First-principles data

| Formula | Space group | System | Method | Remark | Number of singly occupied orbitals in the +3 charge state | Number of singly occupied orbitals in the +1 charge state | Number of singly occupied orbitals in the 0 charge state | Number of singly occupied orbitals in the -1 charge state |
|---|---|---|---|---|---|---|---|---|
| GaCdAsS | No. 160 | As vacancy defect | r²SCAN with HSE06 band edges | further charges may be stable | 0.00 | 0.00 | 1 | 0.00 |